Computed values

[r2SCAN] Zr-Al compound ZrAl4 [P4/nmm, no. 129]: unit cell volume = 340.6 Å³, number of atoms in the cell = 20, volume per atom = 17.03 Å³
[PBEsol] ordered Hf0.5Zr0.5O2 [Pc, no. 7]: unit cell volume = 132.7 Å³, number of atoms in the cell = 12
[r2SCAN+D3(BJ)-ATM] Cu2InGaS4 [I-4]: volume of the conventional unit cell = 314.4 Å³, number of formula units Z = 2
[r2SCAN] NaIrPbH6 [P4/nmm]: unit-cell volume (Z = 2) = 205.7 Å³
[PET-OMAD-S (machine-learned potential)] In6P2As3Sb [Cm]: unit cell volume (24 atoms) = 676.7 Å³
[PET-OMat-S (machine-learned potential)] Ga1 In3 N1 Sb3 [Pm, no. 6]: conventional cell volume = 232.0 Å³, number of atoms in the cell = 8, volume per atom = 29.00 Å³
[HSE06] Y-Rh-Ni compound YRhNi2 [C2/m, no. 12] (remark: doubtful: it relaxed to a cell whose proportions differ from the given one's by over 8%): cell volume (8 atoms) = 123.9 Å³
[PET-OMat-S (machine-learned potential)] Bi1 Ge1 K1 [R3m, no. 160]: volume of the conventional unit cell (hexagonal axes, 9 atoms) = 320.5 Å³, volume per atom = 35.61 Å³